| Formula | Symmetry | Theory | Result |
|---|---|---|---|
| BaH2 | Pnma | r²SCAN | volume of the unit cell 222.1 Å³; number of atoms in the cell 12; volume per atom 18.51 Å³ |
| Ba2ZrTiO6 | Fm-3m | PBEsol | cell volume (40 atoms) 542.1 Å³ |
| AlIn₂Cd₃ | Cmmm, no. 65 | PET-MAD-S 1.6 (machine-learned potential) | volume of the conventional unit cell 276.3 Å³; number of atoms in the cell 12; volume per atom 23.03 Å³ |
| ZnCdMgO₃ | R3m, no. 160 | HSEsol | unit cell volume (hexagonal axes, Z = 3) 232.5 Å³ |
| AlAg₂BaS₄ | I4̄2m, no. 121 | PBEsol | unit cell volume (16 atoms) 352.1 Å³ |
| A15 SnNb₃ | - | r2SCAN+D4 | conventional cell volume 148.3 Å³; number of formula units Z 2 |
| Zr₃GeO₇ | C2/c, no. 15 | r²SCAN | cell volume (Z = 8) 1140 Å³; volume per atom 12.96 Å³ |
| NiAl₅ | P4/mmm, no. 123 | EAM (force field) | volume of the unit cell 94.66 Å³; number of atoms in the cell 6 |
| inverse spinel SnZn₂O₄ | Imma, no. 74 | HSE06 | unit cell volume 325.6 Å³; number of atoms in the cell 28 |
| Fe₄SrSi₂P₂ | I4/mmm, no. 139 | r²SCAN | unit cell volume (18 atoms) 248.6 Å³ |
| Rb2CdSnSe4 | I-42m | r2SCAN+rVV10 | unit cell volume (16 atoms) 477.9 Å³ |
| In₃As₂ | R3̄m, no. 166 | PBEsol | cell volume V (hexagonal axes, Z = 3) 356.5 Å³; volume per atom 23.77 Å³ |